Q: What does r2SCAN give for a vacancy on the Ga site in non-crystalline InGaZnO4 (mean over sites, Fermi level at the valence band's top, against α-Ga) (remark: the same calculation in HSE06 failed its lab check; a learned potential made the glass)?
A: The defect formation energy (q = -1) is 7.74 eV, the defect formation energy (q = -2) is 8.61 eV and the defect formation energy (q = -3) is 9.38 eV.

Task: estimate the r2SCAN result for a Sb-for-Ga substitution in non-crystalline Ga2O3 (mean over sites, Fermi level at the valence band's top, against rhombohedral Sb and α-Ga) (remark: the same calculation in HSE06 failed its lab check; a learned potential made the glass).
Answer: defect formation energy (q = +2) -0.69 eV, defect formation energy (q = +1) 1.37 eV, defect formation energy (q = 0) 2.79 eV and defect formation energy (q = -1) 6.65 eV

Q: What does r2SCAN give for an Os-for-Si substitution in non-crystalline SiO2 (site average, E_F = 0 at the VBM, chemical potentials from hcp Os and elemental Si) (remark: the same calculation in HSE06 failed its lab check; a learned potential made the glass)?
A: The defect formation energy (q = +2) is 6.83 eV, the defect formation energy (q = +1) is 6.77 eV, the defect formation energy (q = 0) is 8.75 eV, the defect formation energy (q = -1) is 12.46 eV and the defect formation energy (q = -2) is 18.62 eV.

Q: What does r2SCAN give for a S-for-O substitution in non-crystalline Al2O3 (site average, Fermi energy at the valence band edge, μ from orthorhombic solid S8 and O2 molecules) (remark: the same calculation in HSE06 failed its lab check; a learned potential made the glass)?
A: The defect formation energy (q = +2) is 2.92 eV, the defect formation energy (q = +1) is 3.86 eV, the defect formation energy (q = 0) is 4.43 eV and the defect formation energy (q = -1) is 8.96 eV.

Task: estimate the HSE06 result for a N-for-O substitution in non-crystalline Al2SiO5 (site-averaged, E_F − E_VBM = 0, reservoirs: N2 molecules and O2 molecules) (remark: this method failed its lab check; a learned potential made the glass; HSE06 spreads holes too much in silica).
Answer: defect formation energy (q = +1) 3.85 eV, defect formation energy (q = 0) 5.14 eV and defect formation energy (q = -1) 7.56 eV

Q: What does r2SCAN give for Li at an interstitial site in non-crystalline SrTiO3 (site average, Fermi energy at the valence-band edge, relative to body-centred cubic lithium) (remark: the same calculation in HSE06 failed its lab check; a learned potential made the glass)?
A: The defect formation energy (q = +1) is -3.64 eV and the defect formation energy (q = 0) is -0.38 eV.

Task: estimate the r2SCAN result for a Ge-for-Si substitution in non-crystalline HfSiO4 (averaged over sites, Fermi energy at the valence band maximum, relative to elemental Ge and Si) (remark: the same calculation in HSE06 failed its lab check; a learned potential made the glass).
Answer: defect formation energy (q = +1) 3.80 eV, defect formation energy (q = 0) 3.87 eV, defect formation energy (q = -1) 7.99 eV and defect formation energy (q = -2) 10.53 eV